Computed values

## hexagonal ordered Ti3In0.5Al0.5 (space group P-6m2)
DFT (r2SCAN) results
modulus of the aluminum nuclear quadrupole coupling e²Qq/h: 0.391 MHz
highest zero-field quadrupole resonance frequency of the Al nuclei: 0.117 MHz